{"compound": "Pt3Ca5", "space_group": "I4/mcm, #140", "method": "DFT-r2SCAN", "ΔEf [eV atom⁻¹]": -0.84}
{"compound": "Tc4ZrLu", "space_group": "P63mc, #186", "method": "DFT-r2SCAN", "ΔEf [eV atom⁻¹]": -0.32}